SnRh₂Y in I4/mmm, no. 139, +1.5% shear strain between [110] and [001] | LDA | density of states within about 0.2 eV of the Fermi level 0.435 states/eV per atom | mean Fermi velocity 4.990 10⁵ m/s
Hf₂LiCl₆ in P3̄1m, no. 162, at 1 GPa | PBEsol | density of states within about 0.2 eV of the Fermi level 0.748 states/eV per atom
IrCo2RuSi4 in Pmmm | PBEsol | density of states within about 0.2 eV of the Fermi level 0.632 states/eV per atom
AuCuLaMg in R3m, no. 160, on the lattice of MgLaPtAu | WC | density of states within about 0.2 eV of the Fermi level 0.652 states/eV per atom | mean Fermi velocity 4.956 10⁵ m/s
CdPd₅P in P4/mmm, no. 123 | PBEsol | density of states within about 0.2 eV of the Fermi level 0.369 states/eV per atom
AuAs in P3̄m1, no. 164, on the lattice of PtAs | SCAN | density of states within about 0.2 eV of the Fermi level 0.355 states/eV per atom | mean Fermi velocity 8.751 10⁵ m/s
NbSiC₂ in R3m, no. 160, on the lattice of TiSiC2 | LDA | density of states within about 0.2 eV of the Fermi level 0.430 states/eV per atom | mean Fermi velocity 3.526 10⁵ m/s
V₃TaC₄ in Pm3̄m, no. 221 | PBEsol | density of states within about 0.2 eV of the Fermi level 0.534 states/eV per atom